Simulation summary

According to LDA, SrZnO2 (No. 166) has an incompressibility of 76 GPa.
At the PBEsol level, SiO2 (No. 182) (uniaxial ε_[1-100] = -3%, ε_⊥ = 0) shows a total energy per atom referenced to zero strain of 3.170 meV atom⁻¹ and an applied uniaxial stress (σ > 0 for tension) of -2.036 GPa.
According to r²SCAN, Cu2ZnSiSe3S (No. 8) (remark: signs depend on the cell's orientation) has an ionic contribution to the Pockels coefficient r42 of -0.33 pm/V, an ionic contribution to the Pockels coefficient r23 of -0.03 pm/V, an ionic contribution to the Pockels coefficient r51 of 0.44 pm/V, an ionic contribution to the Pockels coefficient r13 of 0.16 pm/V, an ionic contribution to the Pockels coefficient r33 of 0.02 pm/V and an ionic contribution to the Pockels coefficient r11 of 0.07 pm/V.
At the r2SCAN+D3(BJ) level, NbS2 (P63mc) shows a heat of formation of -1.24 eV/atom. As measured, NbS2 (phase not stated) has a formation enthalpy of -356 kJ/mol (298.15 K).
At the HSE03 level, BaFeCoP2 (No. 119) shows a theoretical bandgap of 0.00 eV.
According to r2SCAN+rVV10, Ho2Te3 (No. 70) has a heat of formation of -1.66 eV/atom.
At the MACE-MPA-0 (machine-learned potential) level, Sc2Ru2Al (No. 71) (in the unit cell of Sc2Co2Al) shows a frequency of the lowest Γ-point optical mode (negative values denote imaginary frequencies) of 111.2 cm-1.
According to r2SCAN+U shifted to the HSE06 gap, Pb2Ni(PO4)2 (P21/c) has a direct absorption onset at α = 1 μm⁻¹ of 5.16 eV, a theoretical offset of the absorption onset above the band gap of 0.09 eV, a direct absorption onset at α = 10 μm⁻¹ of 5.60 eV, an α_direct at λ = 589 nm of 0.00 per μm and an ideal PCE at 0.5 μm absorber thickness (direct transitions only) of 0.0 %.